DFT results

With r2SCAN with HSE06 band edges, we obtain for Cr on Zn's site in BaZn2(AsO4)2 [P21/c] (site 4e at 0.08 0.69 0.06) (remark: further charges may be stable) a number of unpaired electrons (q = +3) of 1, a number of unpaired electrons (q = +2) of 2, a number of unpaired electrons (q = +1) of 3, a number of unpaired electrons (q = 0) of 4, a number of unpaired electrons (q = -1) of 1 and a number of unpaired electrons (q = -2) of 2.
With PET-OMAD-S (machine-learned potential), we obtain for Ti5W3 [P4/mmm] an elastic stiffness constant C44 of 17.47 GPa, a Poisson's ratio (Voigt–Reuss–Hill average) of 0.429, a polycrystalline longitudinal sound velocity of 4.061 km/s, a shear sound speed (polycrystalline) of 1.431 km/s and a ΘD (elastic) of 192.6 K.
With DFT-r2SCAN, we obtain for MoPt2-type VPt2 a one-dimensional rms displacement of V atoms at 298 K of 0.065 Å and a one-dimensional rms displacement of Pt atoms at 298 K of 0.059 Å.
With r2SCAN+rVV10, we obtain for InS [R3m] a bulk/shear modulus ratio of 1.77, a compressional wave velocity of 3.44 km/s, a transverse speed of sound of 1.95 km/s, an average sound speed v_avg of 2.17 km/s, a Debye temperature (ΘD) of 217 K and a minimal lattice thermal conductivity (k_min) of 0.46 W/m·K.
Calculations on amorphous W64N36 with DFT-r2SCAN (remark: a learned potential made the glass; this method failed its lab check) yield a combined electronic and vibrational thermal conductivity at 600 K of 7.18 W/m·K.
With r2SCAN+SOC, we obtain for holes in AgRh(SO4)2 [C2/m] a Seebeck coefficient S at room temperature and doping concentration 1e+18 cm⁻³ of 690 uV/K, a Seebeck coefficient S at room temperature and doping concentration 1e+19 cm⁻³ of 492 uV/K, a Seebeck coefficient S at room temperature and doping concentration 1e+20 cm⁻³ of 295 uV/K and a Seebeck coefficient S at room temperature and doping concentration 1e+21 cm⁻³ of 109 uV/K.
With DFT-r2SCAN, we obtain for Y6ScZn2 [C2/m, no. 12] a log-log slope of magnetic moment versus volume of 3.27 and a modulus of hydrostatic compression of 47.4 GPa.
With r2SCAN+rVV10, we obtain for CdAs2 [Pna21, no. 33] a mean phonon frequency ⟨ω⟩ for Cd atoms of 100 cm⁻¹ and a mean phonon frequency ⟨ω⟩ for As atoms of 174 cm⁻¹.
With r2SCAN with HSE06 band edges, we obtain for P vacancy in B6P [R-3m] (in the growth that favours it most) an E_form (EF at midgap) of 4.01 eV.
With DFT-r2SCAN, we obtain for V2Ni3Ru3 [Pmmm, no. 47] a magnetic moment per atom of 0.0 μB per atom.
Calculations on SrRuO3 [P21/m] with r2SCAN and HSE06 yield an εs of 13.
Calculations on Ca3B2S6 [C2/c, no. 15] with r2SCAN shifted to the HSE06 gap yield an absorption threshold for vertical transitions at α = 1 μm⁻¹ of 4.00 eV, a theoretical offset of the absorption onset above the band gap of 0.82 eV, an absorption threshold for vertical transitions at α = 10 μm⁻¹ of 4.42 eV, a direct optical absorption coefficient α at λ = 589 nm of 0.00 per μm and a maximum theoretical PV efficiency for a 0.5-micrometer-thick absorber (direct absorption only) of 0.4 %.